[HSE06+D3] SiS in Cmc21, sheet, 1 layer: cleavage energy = 0.2 J m⁻²
[r2SCAN+rVV10] monoclinic PbMnBr₄ in No. 10, ultrathin sheet, 2 layers: cleavage energy = 0.2 J m⁻²
[r2SCAN+D3(BJ)] monoclinic Bi₂Sb₂STe₅ in No. 10, ultrathin sheet, 2 layers: cleavage energy = 0.3 J m⁻²
[r2SCAN+D3(BJ)-ATM] orthorhombic ordered MoS₁.₅Se₀.₅ in No. 26, ultrathin sheet, 3 layers: cleavage energy = 0.3 J m⁻²
[PET-MAD-S 1.6+D3(BJ) (machine-learned potential)] USb2O6 in C2/m, sheet, 1 layer: cleavage energy = 0.5 J m⁻²
[r2SCAN+D3(BJ)-ATM] monoclinic Sn₂WMo₂S₁₀ in No. 8, ultrathin sheet, 2 layers: cleavage energy = 0.3 J m⁻²
[r2SCAN+D3(BJ)] monoclinic VPt₃S₃Se₅ in No. 8, ultrathin sheet, 1 layer: cleavage energy = 0.4 J m⁻²
[r2SCAN+rVV10] monoclinic ordered W₀.₅Mo₀.₅O₃ in No. 6, ultrathin sheet, 1 layer: cleavage energy = 0.4 J m⁻²
[SevenNet-l3i5+D3(BJ) (machine-learned potential)] InSbS3 in C2/m, sheet, 1 layer: cleavage energy = 0.3 J m⁻²
[rev-vdW-DF2] rhombohedral GeSb₂Se₄ in No. 160, ultrathin sheet, 1 layer: cleavage energy = 0.4 J m⁻²
[r2SCAN+rVV10] monoclinic PtSn₂Nb₂S₁₀ in No. 8, ultrathin sheet, 1 layer: cleavage energy = 0.3 J m⁻²
[PET-OMAD-S+D3(BJ) (machine-learned potential)] rhombohedral Zn₂In₂S₅ in No. 160, ultrathin sheet, 2 layers: cleavage energy = 1.0 J m⁻²
[r2SCAN+D3(BJ)] trigonal InGaSeTe in No. 156, ultrathin sheet, 1 layer: cleavage energy = 0.3 J m⁻²
[r2SCAN+rVV10] monoclinic PbGe₂Br₆ in No. 12, ultrathin sheet, 2 layers: cleavage energy = 0.2 J m⁻²
[rev-vdW-DF2] rhombohedral Sb₂S₂Te in No. 166, ultrathin sheet, 2 layers: cleavage energy = 0.3 J m⁻²
[r2SCAN+rVV10] hexagonal Ni₃GeTe₂ in No. 194, ultrathin sheet, 1 layer: cleavage energy = 0.5 J m⁻²
[rVV10] rhombohedral CdAt₂ in No. 166, ultrathin sheet, 3 layers: cleavage energy = 0.3 J m⁻²
[HSE06+D3] trigonal InGaSTe in No. 164, ultrathin sheet, 3 layers: cleavage energy = 0.2 J m⁻²